DFT results

According to DFT (r2SCAN), rhombohedral Ga3InPd4 (R3) has an energy above the convex hull of 24 meV per atom, an E_coh per atom of 4.03 eV/atom, a DOS(E_F) of 0.28 per eV per atom, a bare linear specific-heat coefficient γ_b of 5.20 mJ/(mol K²) and a D_calc of 9.98 g/cm^3.

At the r2SCAN+rVV10 level, rhombohedral Sn8Sb3 (R-3m) shows an energy above the convex hull of 49 meV per atom, an E_coh per atom of 3.24 eV/atom, a DOS(E_F) of 0.47 per eV per atom, a bare linear specific-heat coefficient γ_b of 12.2 mJ/(mol K²), a D_calc of 6.99 g/cm^3 and a formation energy per atom including spin-orbit coupling of 0.043 eV/atom.